First-principles data

When tetragonal Ga2CuIr4Ni (P4/mmm, tetragonal) is calculated with DFT (r2SCAN), the total DOS at the Fermi energy calculated with SOC is 0.54 per eV per atom. When Ag2GeSbSe4 (Pmn21) is calculated with r2SCAN+rVV10, the total DOS at the Fermi energy calculated with SOC is 0.41 per eV per atom.